compound  space group  case  method  volume [Å³ per atom]
ScSe2Tl  R-3m, No. 166  -  r2SCAN+rVV10  25.6
VCo4Ge2  R-3m  -  r²SCAN  12.5
Cu2MgSrZn2  P-3m1, No. 164  -  PBEsol  18.9
Ba2CuGa7  P-4m2, No. 115  -  r²SCAN  21.8
TiIrZnAl  F-43m  -1% uniaxial strain along [111]  MS0  14.2
K2RbBiF6  R3  +2% biaxial strain in the (11-20) plane  MACE-MPA-0 (machine-learned potential)  23.1
Cd2GaLiSe4  I-42m, No. 121  -  r2SCAN-L  26.3
FeNb6W5  Immm, No. 71  -  r²SCAN  16.5
CdGa4Sb4Se  R3m  -  HSE06  29.0
AlITe  C2/m, No. 12  -  r2SCAN+rVV10  36.0
La6Sb3Se2S  C2/m  -  PBEsol  30.2
Mg2SeTe  Cm, No. 8  -  r2SCAN+rVV10  29.5
S4Sc2Ti  C2/m, No. 12  -  r²SCAN  19.8
LaPmO2Br2  P4mm  -  r2SCAN+rVV10  20.6
FH2O2Rb  P-421m, No. 113  -  r²SCAN  13.2
Ni2Sc2Zn  C2/c, No. 15  -  r²SCAN  15.7